DFT results

Q: What does r2SCAN+rVV10 give for ZnLaSi (P-6m2, No. 187) (+3% biaxial strain in the (0001) plane)?
A: The mean atomic volume is 23.3 Å^3/atom.